First-principles data

hexagonal gallium mononitride by PBEsol → unit cell volume 45.48 Å³, number of atoms in the cell 4
LiCu2TaSeS3 in Imm2 by r2SCAN → unit cell volume (32 atoms) 746.8 Å³
Li2CoBr4 in Cmmm by r²SCAN+rVV10 → volume of the conventional unit cell (14 atoms) 311.2 Å³
CdB2S6 in P21/c by PBE → volume of the unit cell (Z = 2) 362.2 Å³, volume per atom 20.12 Å³
In2Al2Ga2Te5Se in Cm by PET-OMAD-S+D3(BJ) (machine-learned potential) → unit cell volume 686.2 Å³, number of formula units Z 2
Ag2HgSiSe2Te2 in Fmm2 by LDA → volume of the conventional unit cell 873.3 Å³, number of formula units Z 4
ScAl3O6 in P2_1/c by r2SCAN → unit cell volume (40 atoms) 411.2 Å³
K4Ta3NbO12 in Im-3m by LDA → unit cell volume 500.0 Å³, number of formula units Z 2, volume per atom 12.50 Å³
InGaN2 in P3m1 by MACE-MPA-0 (machine-learned potential) → cell volume V 111.2 Å³, number of formula units Z 2
NbReSe4 in P-6m2 by PBE+D3(BJ) → cell volume (6 atoms) 121.1 Å³
MgTa5N6 in P6_3/mmc by r2SCAN → unit cell volume (24 atoms) 254.2 Å³
In2GaAlSb3As in Pmm2 by PBEsol → unit cell volume 241.0 Å³, number of formula units Z 1
beta-strontium dibromide in Fm-3m by rVV10 → unit cell volume (12 atoms) 405.1 Å³
BaCu4Se3 in Cmcm by SevenNet-0 (machine-learned potential) → conventional cell volume 653.1 Å³, number of formula units Z 4
CdO in Fm-3m by PBE+D3(BJ) → unit cell volume 107.3 Å³, number of formula units Z 4
Ni2Cu5Sn4Ge2Sb2 in P-3m1 by r2SCAN → volume of the conventional unit cell (15 atoms) 270.0 Å³